With r2SCAN meta-GGA, we obtain for tetragonal MgHgIn (space group I4mm) (wavelength: 260, thickness: 10) a least plasma energy over polarisations of 7.12 eV, a ratio of the second-greatest to the greatest of the three principal plasma energies of 1, a reflectance at 260 nm of 81 %, a plasmonic quality −ε1/ε2 at 260 nm of 3.23, a lightness L* of 96 and a redness a* of 0.00.
Calculations on K3BaMgSi (space group P4/nmm) (wavelength: 633, thickness: 10) with DFT (PBEsol) yield a least plasma energy over polarisations of 1.68 eV, a reflectance at 633 nm of 30 %, a plasmonic quality −ε1/ε2 at 633 nm of 0.00, a lightness L* of 62, a redness a* of 2 and a yellowness b* of -6.
Calculations on Mg3VPt4 (space group I4/mmm) (wavelength: 633, thickness: 10) with r2SCAN meta-GGA yield a least plasma energy over polarisations of 4.84 eV, a reflectance at 633 nm of 63 %, a plasmonic quality −ε1/ε2 at 633 nm of 0.47, a lightness L* of 83, a redness a* of -1 and a yellowness b* of 6.
Calculations on tetragonal AgCu2S2 (space group P-421m) (wavelength: 633, thickness: 200) with DFT (PBEsol) yield a least plasma energy over polarisations of 1.94 eV, a ratio of the second-greatest to the greatest of the three principal plasma energies of 0.90, a reflectance at 633 nm of 17 %, a plasmonic quality −ε1/ε2 at 633 nm of 0.00, a lightness L* of 53 and a redness a* of -3.
Calculations on BiTi2NCl2 (space group P-3m1) with r2SCAN meta-GGA yield a least plasma energy over polarisations of 0.71 eV, a share of sunlight that a flat surface absorbs of 37 %, a plasmonic quality −ε1/ε2 at 633 nm of 0.35, a reflectance at 633 nm of 61 % and a transmittance of daylight through a film 10 nm thick of 49 %.
Calculations on hexagonal RbHfS2 (space group P63/mmc) with r2SCAN+rVV10 yield a least plasma energy over polarisations of 1.22 eV, a share of sunlight that a flat surface absorbs of 59 %, a plasmonic quality −ε1/ε2 at 633 nm of 0.00 and a reflectance at 633 nm of 11 %.
With r2SCAN+rVV10, we obtain for tetragonal BaBiI (space group P4/nmm) a least plasma energy over polarisations of 0.14 eV, a share of sunlight that a flat surface absorbs of 45 %, a plasmonic quality −ε1/ε2 at 633 nm of 0.00 and a reflectance at 633 nm of 64 %.
With DFT (PBEsol), we obtain for rhombohedral Sr2Pt (space group R-3m) (wavelength: 633, thickness: 10) a least plasma energy over polarisations of 2.60 eV, a reflectance at 633 nm of 52 %, a plasmonic quality −ε1/ε2 at 633 nm of 0.40, a lightness L* of 71, a redness a* of 12 and a yellowness b* of 12.
Calculations on tetragonal HfIrSn4 (space group P4/nbm) (wavelength: 633, thickness: 10) with DFT (PBEsol) yield a least plasma energy over polarisations of 3.09 eV, a ratio of the second-greatest to the greatest of the three principal plasma energies of 0.71, a reflectance at 633 nm of 51 %, a plasmonic quality −ε1/ε2 at 633 nm of 0.00, a lightness L* of 77 and a redness a* of 2.
With DFT (PBEsol), we obtain for BaCu2As2 (space group I4/mmm) (wavelength: 555, thickness: 10) a least plasma energy over polarisations of 3.44 eV, a ratio of the second-greatest to the greatest of the three principal plasma energies of 1, a reflectance at 555 nm of 42 %, a plasmonic quality −ε1/ε2 at 555 nm of 0.00, a lightness L* of 71 and a redness a* of 3.
With DFT (PBE), we obtain for ZrCl3 (space group P63/mcm) (wavelength: 633, thickness: 10) a least plasma energy over polarisations of 0.18 eV, a width of the clear window above the lowest plasmon of 2.42 eV, a reflectance at 633 nm of 32 %, a plasmonic quality −ε1/ε2 at 633 nm of 0.00, a lightness L* of 45 and a redness a* of 29.
Calculations on trigonal ThAlSiC2 (space group P3m1) (wavelength: 633, thickness: 10) with r2SCAN meta-GGA yield a least plasma energy over polarisations of 3.68 eV, a reflectance at 633 nm of 51 %, a plasmonic quality −ε1/ε2 at 633 nm of 0.00, a lightness L* of 79, a redness a* of -5 and a yellowness b* of 5.
With DFT (PBEsol), we obtain for trigonal PdPt2Ga6 (space group P-3m1) (wavelength: 633, thickness: 10) a least plasma energy over polarisations of 7.45 eV, a reflectance at 633 nm of 77 %, a plasmonic quality −ε1/ε2 at 633 nm of 1.70, a lightness L* of 84, a redness a* of 5 and a yellowness b* of 22.
Calculations on Li2CaGa2 (space group I4/mmm) (wavelength: 633, thickness: 10) with DFT (PBE) yield a least plasma energy over polarisations of 3.94 eV, an energy of the lowest plasmon of 11.59 eV, a lightness L* of 81 and a width of the hyperbolic range of photon energy of 0.00 eV.
With r2SCAN meta-GGA, we obtain for orthorhombic MoP2 (space group Cmc21) (wavelength: 633, thickness: 10) a least plasma energy over polarisations of 1.80 eV, a reflectance at 633 nm of 47 %, a plasmonic quality −ε1/ε2 at 633 nm of 0.00, a lightness L* of 75, a redness a* of -1 and a yellowness b* of 1.
With r2SCAN+rVV10, we obtain for cubic Li2HgZn (space group F-43m) a least plasma energy over polarisations of 7.79 eV, a share of sunlight that a flat surface absorbs of 16 %, a plasmonic quality −ε1/ε2 at 555 nm of 4.22, a reflectance at 555 nm of 88 %, a transmittance of daylight through a film 10 nm thick of 55 % and a contrast of the reflectance between polarisations at 555 nm of 0 points.